First-principles data

According to Boltzmann equation in r2SCAN, potassium calcium trifluoride (KCaF3) in Pnma, orthorhombic has a mean width of the phonons, as a share of their frequency, at 300 K by the Boltzmann equation in r2SCAN of 11.98 %.